| crystal | symmetry | functional | remark | net magnetic moment per formula unit [μB] |
|---|---|---|---|---|
| diaspore (AlO2H) | - | PBE | - | 0.00 |
| Fe4TbAs3 | C2/m | r2SCAN | 4f moments left out | 0.00 |
| AuNaSO4 | C2/c | r2SCAN | - | 0.00 |
| Rh2O3 | Immm | r2SCAN | - | 0.00 |
| V7In24SbO56 | Fmm2 | r2SCAN | - | 0.00 |
| KCu4S3 | P4/mmm | r2SCAN+rVV10 | - | 0.00 |
| Ga6Ce | P4/nbm | r2SCAN | - | 0.00 |
| infinite-layer FeSrO2 | P4/mmm | r2SCAN | - | 0.00 |